DFT results

## Cr13 V3 (Amm2, no. 38)
r2SCAN results
worst-axis ρ0λ: 14.8 ×10⁻¹⁶ Ω m²
spin polarization P of the electric current: -14 %

## In5 N1 P4 (R3m, no. 160), ε = +3% along [0001], all other strain components zero
SevenNet-0 (machine-learned potential) results
wavenumber of the lowest-lying optical phonon at the Brillouin zone centre (negative if imaginary): 35.03 cm-1